DFT results

With r2SCAN, we obtain for Ca1 N4 Ni1 Ta2 [Cmcm] a field gradient Vzz (Ca) of 3.14 ×10²¹ V/m², a field gradient's asymmetry (Ca) of 0.14, a quadrupole coupling size (Ca) of 3.10 MHz, a highest NQR line (Ca) of 0.664 MHz, a field gradient Vzz (Ni) of -2.15 ×10²¹ V/m² and a field gradient's asymmetry (Ni) of 0.81.

Calculations on CaSeBr [C2/m] with r2SCAN+rVV10 yield a field gradient Vzz (Br) of -3.27 ×10²¹ V/m², a field gradient's asymmetry (Br) of 0.35, a quadrupole coupling size (Br) of 24.4 MHz and a highest NQR line (Br) of 12.4 MHz.

With r2SCAN, we obtain for NaAgOsCl6 [P-31c] a field gradient Vzz (Na) of 0.32 ×10²¹ V/m², a quadrupole coupling size (Na) of 0.796 MHz and a highest NQR line (Na) of 0.398 MHz.

With r2SCAN+rVV10, we obtain for Cl4 Ga1 Hg1 Li1 [C2/m] a field gradient Vzz (Li) of -0.025 ×10²¹ V/m², a quadrupole coupling size (Li) of 0.024 MHz, a highest NQR line (Li) of 0.012 MHz, a field gradient Vzz (Ga) of 0.84 ×10²¹ V/m² and a field gradient's asymmetry (Ga) of 0.88.

With r2SCAN+rVV10, we obtain for C$_{9}$H$_{15}$N$_{9}$OZn [Cc] a field gradient Vzz (Zn) of 4.25 ×10²¹ V/m², a field gradient's asymmetry (Zn) of 0.97, a quadrupole coupling size (Zn) of 12.5 MHz, a highest NQR line (Zn) of 3.34 MHz, a field gradient Vzz (O) of -12.7 ×10²¹ V/m² and a field gradient's asymmetry (O) of 0.61.

Calculations on Se2O2F2 [C2] with r2SCAN+rVV10 yield a field gradient Vzz (Se) of 43.2 ×10²¹ V/m², a field gradient's asymmetry (Se) of 0.69, a field gradient Vzz (O) of 14.4 ×10²¹ V/m², a field gradient's asymmetry (O) of 0.09, a quadrupole coupling size (O) of 8.94 MHz and a highest NQR line (O) of 2.68 MHz.

Calculations on Au1 Sb2 Ti6 [P$\bar{6}$2m] with r2SCAN yield a field gradient Vzz (Sb) of 7.84 ×10²¹ V/m², a field gradient's asymmetry (Sb) of 0.00, a quadrupole coupling size (Sb) of 103 MHz and a highest NQR line (Sb) of 30.9 MHz.

With r2SCAN+rVV10, we obtain for VTcSe4 [Cm] a field gradient Vzz (V) of -4.44 ×10²¹ V/m², a field gradient's asymmetry (V) of 0.59, a quadrupole coupling size (V) of 5.59 MHz, a highest NQR line (V) of 1.15 MHz, a field gradient Vzz (Tc) of -11.3 ×10²¹ V/m² and a field gradient's asymmetry (Tc) of 0.85.

With r2SCAN+U, we obtain for F6 Fe1 Sn1 [C2/m] a field gradient Vzz (Fe) of 19.7 ×10²¹ V/m², a field gradient's asymmetry (Fe) of 0.01, a field gradient Vzz (Sn) of 3.76 ×10²¹ V/m² and a field gradient's asymmetry (Sn) of 0.09.

Calculations on Ir1 Pt1 Sc2 [P4/mmm] with r2SCAN yield a field gradient Vzz (Sc) of -1.24 ×10²¹ V/m², a field gradient's asymmetry (Sc) of 0.24, a quadrupole coupling size (Sc) of 6.61 MHz and a highest NQR line (Sc) of 1.41 MHz.

Calculations on AgCoPO4 [I-4] with r2SCAN+U yield a field gradient Vzz (P) of -0.068 ×10²¹ V/m², a field gradient's asymmetry (P) of 0.00, a field gradient Vzz (O) of 8.60 ×10²¹ V/m², a field gradient's asymmetry (O) of 0.56, a quadrupole coupling size (O) of 5.32 MHz and a highest NQR line (O) of 1.51 MHz.

Calculations on Bi1 La2 Rh4 Sn3 [P$\bar{4}$m2] with r2SCAN yield a field gradient Vzz (La) of 4.25 ×10²¹ V/m², a field gradient's asymmetry (La) of 0.66, a quadrupole coupling size (La) of 21.2 MHz, a highest NQR line (La) of 4.33 MHz, a field gradient Vzz (Bi) of -32.7 ×10²¹ V/m² and a field gradient's asymmetry (Bi) of 0.00.

With r2SCAN+rVV10, we obtain for C$_{19}$H$_{16}$BrNO [P2$_{1}$] a field gradient Vzz (O) of -17.6 ×10²¹ V/m², a field gradient's asymmetry (O) of 0.20, a quadrupole coupling size (O) of 10.9 MHz, a highest NQR line (O) of 3.24 MHz, a field gradient Vzz (N) of -5.14 ×10²¹ V/m² and a field gradient's asymmetry (N) of 0.17.

With r2SCAN, we obtain for Ta3Cr [P4/mmm] a field gradient Vzz (Cr) of -0.28 ×10²¹ V/m², a field gradient's asymmetry (Cr) of 0.00, a quadrupole coupling size (Cr) of 1.01 MHz and a highest NQR line (Cr) of 0.504 MHz.

Calculations on Au2 Bi2 Ca1 [P2$_{1}$/m] with r2SCAN+rVV10 yield a field gradient Vzz (Ca) of -1.04 ×10²¹ V/m², a field gradient's asymmetry (Ca) of 0.76, a quadrupole coupling size (Ca) of 1.02 MHz and a highest NQR line (Ca) of 0.206 MHz.

With r2SCAN, we obtain for La2OSeF2 [P63/m] a field gradient Vzz (O) of 0.86 ×10²¹ V/m², a field gradient's asymmetry (O) of 0.31, a quadrupole coupling size (O) of 0.531 MHz, a highest NQR line (O) of 0.156 MHz, a field gradient Vzz (Se) of -3.97 ×10²¹ V/m² and a field gradient's asymmetry (Se) of 0.91.